Computed values

| Compound | Space group | Case | Method | Remark | Result | observed |
|---|---|---|---|---|---|---|
| orthorhombic AgCrHfS4 | Imma | - | r2SCAN and HSE06 | - | highest polar longitudinal optical phonon frequency 368 1/cm | - |
| rhombohedral C2K2MnO6 | R-3m | - | r2SCAN+U | - | bulk modulus K 61 GPa | - |
| rhombohedral MoO6Sc2V | R3 | - | r2SCAN+U | - | rms displacement of O along c at 298 K 0.076 Å; √⟨u_⊥c²⟩ of O at 298 K 0.071 Å | - |
| rhombohedral RhSr2Zn | R3m | - | LDA | - | theoretical energy gap 0.00 eV | - |
| triclinic C9H15NO2 | P1 | - | r2SCAN+rVV10 | - | bulk modulus K 12 GPa | - |
| PdPb2 on an indium phosphide (110) substrate | - | - | r2SCAN with HSE06 band edges | this method failed its lab check | Schottky barrier to the conduction band 0.43 eV; Schottky barrier to the valence band 0.91 eV | - |
| trigonal NSn2Ti6 | P-3m1 | - | r²SCAN | - | d(log moment)/d(log volume) 4.76; incompressibility K 131 GPa | - |
| cubic BiInPd | F-43m | - | HSE | - | theoretical Eg^SOC 0.00 eV | - |
| monoclinic Cl8Ge3Tl2 | C2/m | - | r2SCAN+rVV10 | - | mean Tl Bader volume 33.0 Å^3; mean Ge Bader volume 16.7 Å^3; mean Cl Bader volume 31.1 Å^3 | - |
| praseodymium scandate (001) (Pnma)/indium phosphide (110) (F-43m) interface | - | - | r2SCAN+rVV10 | - | work of separation per unit area 1.37 J m-2; minimum distance across the interface d_min 2.15 Å; interface dipole -1.53 eV | - |
| tetragonal KNaNbO5Pr | P4/nmm | - | HSE | 4f levels left out | theoretical smallest valence-to-conduction band separation at the same k-point 4.82 eV; theoretical Eg^SOC 4.82 eV | - |
| SiGe (110) (F-43m)/ceria (110) (Fm-3m) interface | - | - | r2SCAN+rVV10 | - | work of separation per unit area 2.21 J m-2; minimum distance across the interface d_min 1.66 Å; interface dipole 1.74 eV | - |
| trigonal AsBeGaTe | P3m1 | - | r²SCAN | - | optical dielectric constant 8.92 | - |
| rhombohedral B6HfO18Sr7 | R-3 | Sr-site Gd, 3a position with (x, y, z) = (0, 0, 0) | r2SCAN with HSE06 band edges | - | zero-phonon line for hole capture in charge state 0 4.96 eV; relaxation energy for hole capture in charge state 0 1.28 eV; mean phonon energy Eph for capture of a hole by the 0 charge state 74 meV; lower bound on the HR factor for hole capture at charge 0 17.4; classical activation barrier to radiationless hole capture at a centre of charge 0 2.64 eV; vertical emission energy for radiative hole capture by the 0 state 3.68 eV | - |
| chalcopyrite As2MgSi | I-42d | - | strained cells' levels (r2SCAN, without spin-orbit coupling) | - | conduction-band deformation potential 2.7 eV | - |
| KCeP4O12 | P21/c | - | HSE | - | theoretical smallest valence-to-conduction band separation at the same k-point 4.81 eV | - |
| orthorhombic B4Mg | Pnma | - | LDA | - | enthalpy of formation -0.15 eV/atom | formation enthalpy -25.1 kcal/mol (298 K, high-temperature equilibrium) |
| Rb2PtS2 | Immm | at 600 K | r2SCAN+rVV10 | - | v_median of heat carriers along the axis of largest κ 2.2 km/s; median relaxation time of heat-carrying phonons along the highest-κ direction 3.7 ps | - |
| tetragonal CrCuGaO4 | P4_122 | - | r2SCAN+U | - | enthalpy of formation -1.83 eV/atom | - |
| GaP3O9 | Cc | - | r²SCAN | signs depend on the cell's orientation | electronic contribution to the electro-optic coefficient r23 0.34 pm/V; electronic contribution to the electro-optic coefficient r42 0.34 pm/V; electronic contribution to the electro-optic coefficient r21 0.06 pm/V; electronic contribution to the electro-optic coefficient r11 0.12 pm/V; electronic contribution to the electro-optic coefficient r33 -0.21 pm/V; electronic contribution to the electro-optic coefficient r51 -0.07 pm/V | - |
| palladium (111)–1L h-BN interface | - | - | r2SCAN+rVV10 | - | ideal work of separation (unrelaxed) 0.556 J m-2; height of the monolayer above the substrate surface 2.988 Å; work function Φ of the contact 5.303 eV; sheet-induced vacuum level shift -0.989 eV | - |
| elpasolite Cs2F6NaY | - | CB electrons | r2SCAN with spin–orbit coupling | - | maximum power factor divided by relaxation time at 300 K 2.8 ×10¹⁰ W/(m K² s); maximum power factor divided by relaxation time at 600 K 7.7 ×10¹⁰ W/(m K² s); maximum power factor divided by relaxation time at 900 K 14 ×10¹⁰ W/(m K² s) | - |
| orthorhombic Pt2SbSn | Pmma | - | r²SCAN | metallic, and in good metals electrons carry most of the heat | B/G 3.34; longitudinal wave velocity 3.93 km/s; speed of sound (transverse waves) 1.82 km/s; Debye-averaged speed of sound 2.05 km/s; ΘD 223 K; glass limit of κ_lat 0.56 W m⁻¹ K⁻¹ | - |
| cubic MgPtSi | F-43m | - | HSE | - | theoretical energy gap 0.00 eV | MgPtSi (phase not stated): band gap 0 eV (a metal, no gap) |
| cubic Mg3O4Zn | P-43m | Mg vacancy defect | r2SCAN with HSE06 band edges | - | zero-phonon transition energy for electron capture by the q = -1 defect 1.36 eV; Franck–Condon relaxation energy on electron trapping by the -1 charge state 0.87 eV; mean phonon energy of the q → q − 1 electron-capture transition with q = -1 61 meV; lower bound on the electron–phonon coupling strength (Huang–Rhys S) for electron capture at defect charge -1 14.4; classical ΔEb for nonradiative electron capture at charge -1 0.07 eV | - |
| tetragonal I2Pd2S | I4_1/amd | - | r2SCAN+rVV10 | - | energy above the convex hull 44 meV/atom; atomization energy per atom 3.28 eV/atom; volumetric mass density 5.56 g/cc; formation energy per atom including spin-orbit coupling -0.299 eV/atom | - |
| Ca2NbN3 | C2/c | neutral N vacancy, site 8f at 0.14 0.44 0.06, N-rich | r²SCAN | - | energy of formation 3.35 eV | - |
| orthorhombic AgS | Cmcm | - | HSE | - | theoretical energy gap 0.00 eV | - |
| hexagonal C2GaHf4Se | P-6m2 | - | r2SCAN+rVV10 | - | average volume per atom 15.9 Å3/atom | - |
| BiSb4S8 | F-43m | - | r2SCAN+rVV10 | - | ε′(633 nm) 15; imaginary part of the dielectric function at 633 nm 4.4 | - |
| V3Pt5 | Cmmm | - | SevenNet-0 (machine-learned potential) | - | enthalpy of formation -0.52 eV/atom | - |
| monoclinic BiGaIn3 | P2_1/m | - | r2SCAN+rVV10 | - | elastic tensor component C44 4.1 GPa; elastic tensor component C55 11.4 GPa; elastic tensor component C66 23.9 GPa; elastic tensor component C15 -3.2 GPa; elastic tensor component C25 -3.8 GPa; elastic tensor component C35 1.1 GPa | - |